Simulation summary

1. K3NaH4 (Pm-3m): PET-OMAD-S (machine-learned potential) (remark: doubtful: the cell and its end members may not have kept one structure) energy of mixing from NaH and KH in the Fm-3m structure 30.15 meV/atom